Calculated properties

crystal; symmetry; case; method; trap level Et − Ev (0/+) [eV]; trap depth Ec − Et (0/+) [eV]
Ag3BO3; R-3c, rhombohedral; Ni replacing Ag; r2SCAN with HSE06 band edges; 1.34; 0.87